DFT results

compound, symmetry, functional, remark, result
Pd3PtY4, No. 25, DFT-r2SCAN, -, permittivity at 633 nm (ε1) -2.3; permittivity at 633 nm (ε2) 14
Bi2FeTiO6, P1, r2SCAN+U, -, mean on site force constant (Bi) 177 N/m; mean on site force constant (Fe) 152 N/m; mean on site force constant (Ti) 334 N/m; mean on site force constant (O) 154 N/m
Fm-3m ThN(100) on P63/mmc BN(0001), -, r2SCAN+rVV10 with HSE06 band edges, this method failed a lab check: a barrier's change between two metals on one substrate, electron barrier 0.771 eV; hole barrier 4.75 eV
P63/mmc BN(0001) on P212121 GeF2(101), -, r2SCAN+rVV10, -, work of separation 0.220 J/m²; shortest distance across 3.20 Å; interface dipole -0.119 eV